DFT results

tetragonal GdRe2Si2 in I4/mmm by r²SCAN → conventional cell volume 172.0 Å³, number of atoms in the cell 10